Simulation summary

MgSc4Zr (P4/mmm) was studied in HSE06 hybrid DFT (remark: doubtful: it includes the strain energy of another functional's geometry), where its formation energy per atom equals 0.02 eV atom⁻¹.
Within r2SCAN meta-GGA, nickelskutterudite (NiAs3) is found to have a formation energy per atom of -0.19 eV atom⁻¹.
Within r2SCAN+rVV10, ordered RbBr0.25Cl0.75 (Cmmm) is found to have a formation energy per atom of -2.20 eV atom⁻¹.
In experiments on Ca3N2 (Ia-3), the formation enthalpy is -108.2 kcal/mol (298 K). Within r2SCAN meta-GGA, Ca3N2 (Ia-3) is found to have a formation energy per atom of -0.95 eV atom⁻¹.
Within r2SCAN meta-GGA, La2NiRh3Ge4 (P-4m2) is found to have a formation energy per atom of -0.84 eV atom⁻¹.
Y4RuNi3 (P4/mmm) was studied in GGA-PBEsol, where its formation energy per atom equals -0.35 eV atom⁻¹.
Within r2SCAN+rVV10, Pb4Te3I2 (C2/m) is found to have a formation energy per atom of -0.55 eV atom⁻¹.
Within r2SCAN meta-GGA, ZrPtSn (F-43m) is found to have a formation energy per atom of -1.15 eV atom⁻¹.
Mn2Pt5Si (Pbam) was studied in r2SCAN meta-GGA, where its formation energy per atom equals -0.67 eV atom⁻¹.
Within r2SCAN meta-GGA, PdZn3 (I4/mmm) is found to have a formation energy per atom of -0.38 eV atom⁻¹.
CaCoCrWSe6 (P1) was studied in r2SCAN meta-GGA, where its formation energy per atom equals -0.86 eV atom⁻¹.
Experimentally, Cr3B4 (Immm) has a formation enthalpy of -281.2 kJ/mol (orthorhombic, 298 K). Cr3B4 (Immm) was studied in vdW-DF3-opt2, where its formation energy per atom equals -0.46 eV atom⁻¹.